We ran r²SCAN on SrGe2Te3 in P-3m1 and found that its unit cell volume (Z = 1) is 182.5 Å³.
We ran PBE+SOC on hexagonal BrLi in P6₃/mmc and found that its volume of the conventional unit cell (4 atoms) is 84.71 Å³.